Computed values

Crystal	Symmetry	Case	Method	Remark	Result
C5H5AgClN3O3	P21212	F on O's site, site 4c at 0.13 0.4 0.53	r2SCAN+rVV10 with HSE06 band edges	-	number of unpaired spins in charge state +1 0.00; number of unpaired spins in charge state 0 1; number of unpaired spins in charge state -1 0.00
strontium yttrium oxide	Fd3̄m	Vac_Sr	r2SCAN with HSE06 band edges	-	number of unpaired spins in charge state +4 0.00; number of unpaired spins in charge state +3 1; number of unpaired spins in charge state +2 0.00; number of unpaired spins in charge state +1 1; number of unpaired spins in charge state 0 0.00; number of unpaired spins in charge state -1 1
ordered Ge₀.₅Si₀.₅S₂	I4̄	Sb_Ge	r2SCAN with HSE06 band edges	-	number of unpaired spins in charge state +1 0.00; number of unpaired spins in charge state 0 1; number of unpaired spins in charge state -1 0.00
Zn₄Cu₂Sr₉O₁₄	C2/m	Zn_Sr, site 4i at 0.19 0 0.73	r2SCAN with HSE06 band edges	-	number of unpaired spins in charge state +1 1; number of unpaired spins in charge state 0 0.00; number of unpaired spins in charge state -1 1; number of unpaired spins in charge state -2 0.00
tetragonal scheelite bismuth vanadate	I4₁/a	F_O	r2SCAN with HSE06 band edges	further charges may be stable	number of unpaired spins in charge state +1 0.00; number of unpaired spins in charge state 0 1
KTaP₄O₁₃	P2₁2₁2₁	N_O, site 4a at 0.01 0.27 0.51	r2SCAN with HSE06 band edges	-	number of unpaired spins in charge state 0 1; number of unpaired spins in charge state -1 0.00
La3CuSiSe7	P63	Mg on La's site	r2SCAN+rVV10 with HSE06 band edges	further charges may be stable	number of unpaired spins in charge state 0 1; number of unpaired spins in charge state -1 0.00
HgGa4P4Se	R3m	Ga vacancy, site 3a at 0 0 0.59	r2SCAN with HSE06 band edges	-	number of unpaired spins in charge state +2 1; number of unpaired spins in charge state 0 1; number of unpaired spins in charge state -1 0.00; number of unpaired spins in charge state -2 1; number of unpaired spins in charge state -3 0.00
PdZnSr₃O₆	R3̄c	Oᵢ	r2SCAN with HSE06 band edges	-	number of unpaired spins in charge state +1 1; number of unpaired spins in charge state 0 0.00; number of unpaired spins in charge state -1 1; number of unpaired spins in charge state -2 0.00
Rb₄Th₂P₆Se₁₈	P1̄	Vac_Th, site 2i at 0.19 0.78 0.28	r2SCAN+rVV10 with HSE06 band edges	further charges may be stable	number of unpaired spins in charge state 0 0.00; number of unpaired spins in charge state -1 1; number of unpaired spins in charge state -2 0.00
C₁₄H₁₀Br₂Cu₂N₄	C2/c	O_N, site 8f at 0.07 0.27 0.09	r2SCAN+rVV10 with HSE06 band edges	further charges may be stable	number of unpaired spins in charge state 0 1
orthorhombic lanthanum scandate	Pnma	Sc_La	r2SCAN with HSE06 band edges	-	number of unpaired spins in charge state +2 0.00; number of unpaired spins in charge state +1 1; number of unpaired spins in charge state 0 0.00; number of unpaired spins in charge state -1 1
SrTiSiO5	C2/c	Al on Ti's site	r2SCAN with HSE06 band edges	-	number of unpaired spins in charge state +1 0.00; number of unpaired spins in charge state 0 1; number of unpaired spins in charge state -1 0.00
K2Na4Be2O5	P42/mnm	interstitial Be	r2SCAN with HSE06 band edges	further charges may be stable	number of unpaired spins in charge state +2 0.00; number of unpaired spins in charge state +1 1; number of unpaired spins in charge state 0 0.00
paracelsian-type Ga₂SrSi₂O₈	-	Ga_Si, site 4e at 0.06 0.08 0.74	r2SCAN with HSE06 band edges	further charges may be stable	number of unpaired spins in charge state 0 1; number of unpaired spins in charge state -1 0.00
Bi₃AcS₆	P2₁/m	Eu_Bi, site 2e at 0.81 0.25 0.52	r2SCAN+rVV10 with HSE06 band edges	-	number of unpaired spins in charge state 0 6; number of unpaired spins in charge state -1 7
tetragonal zinc orthotitanate	-	Vac_Ti	r2SCAN with HSE06 band edges	further charges may be stable	number of unpaired spins in charge state +3 1; number of unpaired spins in charge state +2 0.00; number of unpaired spins in charge state +1 1; number of unpaired spins in charge state 0 0.00; number of unpaired spins in charge state -1 1; number of unpaired spins in charge state -2 0.00
AgMg2InSe4	I-42m	Ag vacancy	r2SCAN+rVV10 with HSE06 band edges	further charges may be stable	number of unpaired spins in charge state 0 1; number of unpaired spins in charge state -1 0.00
rhombohedral B4C	R-3m	Si on C's site, site 3a at 0 0 0	r2SCAN with HSE06 band edges	further charges may be stable	number of unpaired spins in charge state +1 1; number of unpaired spins in charge state 0 0.00
ThRb₂F₆	P6̄2m	Vac_F, site 3g at 0.67 0 0.5	r2SCAN with HSE06 band edges	further charges may be stable	number of unpaired spins in charge state +1 0.00; number of unpaired spins in charge state 0 1; number of unpaired spins in charge state -1 0.00
Ruddlesden–Popper Sr3Ti2O7	I4/mmm	Al on Ti's site	r2SCAN with HSE06 band edges	-	number of unpaired spins in charge state +1 0.00; number of unpaired spins in charge state 0 1; number of unpaired spins in charge state -1 0.00
ordered ZnTe₀.₂₅Se₀.₇₅	P4̄3m	Teᵢ	r2SCAN+rVV10 with HSE06 band edges	-	number of unpaired spins in charge state +2 0.00; number of unpaired spins in charge state +1 1; number of unpaired spins in charge state 0 0.00
Mo₂InBi₃O₁₂	C2/c	Sn_Bi, site 4e at 0 0.16 0.25	r2SCAN with HSE06 band edges	-	number of unpaired spins in charge state +1 0.00; number of unpaired spins in charge state 0 1; number of unpaired spins in charge state -1 0.00
CaTa₂O₂₁P₆	C2/m	Ca_Ta, site 4g at 0 0.24 0	r2SCAN with HSE06 band edges	further charges may be stable	number of unpaired spins in charge state 0 1; number of unpaired spins in charge state -1 2; number of unpaired spins in charge state -2 1; number of unpaired spins in charge state -3 0.00
K2NiF4-type calcium orthogermanate	-	N_O, site 4c at 0 0.5 0	r2SCAN with HSE06 band edges	further charges may be stable	number of unpaired spins in charge state +3 2; number of unpaired spins in charge state +2 1; number of unpaired spins in charge state 0 1; number of unpaired spins in charge state -1 0.00
GaSe2	P1	N on Se's site, site 1a at 0.5 0.89 0.24	r2SCAN+rVV10 with HSE06 band edges	further charges may be stable	number of unpaired spins in charge state 0 1; number of unpaired spins in charge state -1 0.00
AlCd₂AgS₄	I4̄2m	Cd_Al	r2SCAN with HSE06 band edges	further charges may be stable	number of unpaired spins in charge state 0 1; number of unpaired spins in charge state -1 0.00
Ag3BiCd2O6	C2/m	Cd on Bi's site	r2SCAN with HSE06 band edges	further charges may be stable	number of unpaired spins in charge state 0 1
K3P6N11	P4132	C on N's site, site 8c at 0.2 0.2 0.2	r2SCAN with HSE06 band edges	-	number of unpaired spins in charge state +1 0.00; number of unpaired spins in charge state 0 1; number of unpaired spins in charge state -1 0.00
chalcopyrite SnMgAs₂	-	Sb_Sn	r2SCAN+rVV10 with HSE06 band edges	-	number of unpaired spins in charge state +1 0.00; number of unpaired spins in charge state 0 1
Ca₂Ge₇O₁₆	P4̄b2	Oᵢ	r2SCAN with HSE06 band edges	-	number of unpaired spins in charge state +2 2; number of unpaired spins in charge state +1 1; number of unpaired spins in charge state 0 0.00; number of unpaired spins in charge state -2 0.00
Al₂Ca₄Si₂O₁₁	C2	Ti_Al	r2SCAN with HSE06 band edges	-	number of unpaired spins in charge state +1 0.00; number of unpaired spins in charge state 0 1; number of unpaired spins in charge state -1 2; number of unpaired spins in charge state -2 1; number of unpaired spins in charge state -3 2